{"formula": "Sr₃ZnO", "sg": "#221", "xc": "r2SCAN+rVV10", "abs(C_Q) for Zn [MHz]": 2.00, "highest Zn NQR frequency [MHz]": 0.599, "V_zz at the O nucleus [×10²¹ V/m²]": -0.07, "(V_xx − V_yy)/V_zz at the O site": 0.00, "abs(C_Q) for O [MHz]": 0.045, "highest O NQR frequency [MHz]": 0.014}
{"formula": "Mg6In2Sn", "sg": "P42/mnm", "xc": "r²SCAN", "ΔE_f [eV per atom]": -0.1}
{"formula": "alpha-gallium nitride", "case": "P–C defect pair (P_N–C_Ga)", "xc": "HSE06", "remark": "C_Ga–P_N(+5) may not be converged; C_Ga–P_N can rearrange into a lower defect", "E_bind (positive = bound) for C_Ga²⁺ + P_N⁺ + 2 h⁺ ⇌ (C_Ga-P_N)⁵⁺ [eV]": 2.81}
{"formula": "Cs₃PuO₄(OH)₂·3H₂O", "sg": "#15", "case": "(11-1) face, H-terminated, with 2 Cs beneath", "xc": "r²SCAN", "position of filled surface states above the valence band edge [eV]": 0.15, "scalar surface stress ½ Tr f (positive if tensile) [N/m]": 0.3}
{"formula": "BeMg2Se2Te", "sg": "P3m1", "xc": "HSE06", "calculated direct gap E_g,dir [eV]": 3.157, "hole effective mass (harmonic mean over directions) [mₑ]": 0.404}
{"formula": "YAl₃N₄", "sg": "#8", "xc": "Boltzmann equation in r2SCAN", "ratio of coherence conductivity κ_c to total lattice thermal conductivity κ_L at 300 K (BTE with the r2SCAN functional) [%]": 0.00, "lattice thermal conductivity anisotropy ratio κ_max/κ_min at 300 K (BTE, r2SCAN)": 2.26, "κ_lat along the lowest-conductivity axis (T = 300 K, r²SCAN) [W m-1 K-1]": 19.1, "⟨Γ/ω⟩ (phonon BTE, r2SCAN, 300 K) [%]": 0.60, "directionally averaged lattice thermal conductivity κ_L at 300 K from the r2SCAN phonon BTE [W m-1 K-1]": 28.43}
{"formula": "Ho₄Ni₁₀Ga₂₁", "sg": "#12", "xc": "r²SCAN", "first-neighbor distance r(Ni–Ga) [angstrom]": 2.34, "first-neighbor distance r(Ho–Ga) [angstrom]": 2.85}
{"formula": "ZnIn₂SnO₆", "sg": "#146", "xc": "r²SCAN", "B_0 [GPa]": 166}
{"formula": "La₃Ge₄Si₂N₁₁", "sg": "#100", "xc": "r²SCAN", "calculated E_g [eV]": 3.4}
{"formula": "VCo", "sg": "#10", "xc": "LDA", "V/N [A^3/atom]": 11}
{"formula": "KFe₂Mo₂O₁₀H₃", "sg": "#12", "xc": "r2SCAN+U", "CBM effective mass [mₑ]": 4.70}
{"formula": "SrSF", "sg": "#64", "case": "p-type transport", "xc": "r2SCAN + spin-orbit coupling", "Seebeck coefficient at 300 K and a carrier concentration of 1e+18 cm⁻³ [μV/K]": 552, "Seebeck coefficient at 300 K and a carrier concentration of 1e+19 cm⁻³ [μV/K]": 354, "Seebeck coefficient at 300 K and a carrier concentration of 1e+20 cm⁻³ [μV/K]": 159, "Seebeck coefficient at 300 K and a carrier concentration of 1e+21 cm⁻³ [μV/K]": 24}